Calculated properties

* CaY4Au5 [P4/mmm]: r²SCAN formation energy from the elements -0.90 eV per atom